DFT results

Crystal & Symmetry & Case & Functional & Lowest optically allowed excitonic transition energy [eV] \\
\hline
LiCoC4O4 & P-43m & 2 GPa & HSE06+BSE & 2.901 \\
SrPtO3 & P6_322 & - & HSE06+BSE & 3.264 \\